hybrid DFT (HSE06) gives LiGe₂H₃O₅ (P1) a conventional cell volume of 139.6 Å³ and a number of formula units Z of 1.

r2SCAN+U gives NaSr₉V₆O₂₅ (P3) a conventional cell volume (Z = 1) of 646.2 Å³.

optB88-vdW predicts that MgHg3Te4 (I-42m) has a conventional cell volume of 576.6 Å³, a number of atoms in the cell of 16 and a volume per atom of 36.03 Å³.

DFT (r2SCAN) predicts that YbCuO₂ (P4/mmm) has a conventional cell volume of 46.80 Å³, a number of formula units Z of 1 and a volume per atom of 11.70 Å³.

DFT (PBE) predicts that 2H-GaSb has a conventional cell volume of 119.6 Å³ and a number of formula units Z of 2.

r2SCAN+rVV10 predicts that WTeSe (R3m) has a conventional cell volume (hexagonal axes) of 208.3 Å³ and a number of formula units Z of 3.

hybrid DFT (HSE06) gives MgZnCdGe₃As₆ (P1) a conventional cell volume (12 atoms) of 291.1 Å³ and a volume per atom of 24.26 Å³.

RPBE gives Fe₂Co₃Pd₃ (P-4m2) a conventional cell volume (8 atoms) of 106.7 Å³ and a volume per atom of 13.34 Å³.

hybrid DFT (HSE06) gives AgGa₅S₄Se₄ (P-42m) a conventional cell volume (14 atoms) of 333.7 Å³ and a volume per atom of 23.84 Å³.

MACE-MPA-0 (machine-learned potential) gives ZnSiO₃ (Pnma) a conventional cell volume (20 atoms) of 171.9 Å³.

DFT (PBEsol) predicts that TiFeO3 (R3c) has a conventional cell volume (hexagonal axes) of 298.9 Å³ and a number of formula units Z of 6.

MS-B86bl predicts that PdCoIn4 (P4/mmm) has a conventional cell volume of 123.5 Å³ and a number of formula units Z of 1.